According to r2SCAN meta-GGA, inverse spinel MgIn₂O₄(110) surface (P4₁22) has a surface ionization energy of 6.1 eV.
At the r2SCAN meta-GGA level, triclinic Cu₅Sc₅O₁₃(100) surface (P1) (O-terminated, with Sc beneath, from the bulk band edges) shows a surface ionization energy of 6.4 eV.
According to HSE06 hybrid DFT, the (010) surface of kyanite (Al2SiO5) (P-1) (ending in Al2O4 over AlSi2O4, from the bulk band edges) has a surface ionization energy of 8.3 eV.
According to r2SCAN+rVV10, trigonal BiGeTe₃(0001) surface (P3̄1m) has a surface ionization energy of 5.2 eV.
At the HSE06 hybrid DFT level, half-Heusler TaRhSn(100) surface (terminated by a half-occupied layer of Rh, with TaSn beneath, from the bulk band edges) shows a surface ionization energy of 5.0 eV.
According to r2SCAN meta-GGA, tetragonal ScMoO₄F(001) surface (P4/nmm) has a surface ionization energy of 9.6 eV.
At the r2SCAN+rVV10 level, rhombohedral C₈H₂Mn₂O₆(112̄0) surface (R3̄) (MnO-terminated, with O beneath, from the bulk band edges) shows a surface ionization energy of 4.6 eV.
According to r2SCAN+rVV10, the (010) surface of CuGaTeSe (Cc) has a surface ionization energy of 5.1 eV.
According to HSE06 hybrid DFT, trigonal ordered Cd₀.₅Zn₀.₅Se(101̄2) surface (P3m1) (terminated by a half-occupied layer of Zn, with CdSe beneath, from the bulk band edges) has a surface ionization energy of 6.1 eV.
According to HSE06 hybrid DFT, the (0001) surface of Ba2Mg12Sn7 (P-3) (ending in BaMg6Sn3 over Sn, from the bulk band edges) has a surface ionization energy of 3.5 eV.
According to r2SCAN+rVV10, the (11-20) surface of NOF3 (R3m) has a surface ionization energy of 10.1 eV.
At the TASK level, trigonal SrGaSiH(112̄0) surface (P3m1) (thickness t = 8.3 Å) shows a surface ionization energy of 3.9 eV.